Calculated properties

According to DFT (r2SCAN), AlVO₄ (No. 63) has a unit cell volume of 258.2 Å³, a number of formula units Z of 4 and a volume per atom of 10.76 Å³.
At the r²SCAN+rVV10 level, PtIn₂Se₅ (No. 166) shows a unit cell volume (hexagonal axes) of 625.0 Å³ and a number of formula units Z of 3.
According to r²SCAN+rVV10, Ba₂ZnO₃ (No. 15) has a unit cell volume (48 atoms) of 825.1 Å³.
According to hybrid DFT (HSE06), Zn₈SO₇ (No. 156) has a unit cell volume of 204.3 Å³ and a number of formula units Z of 1.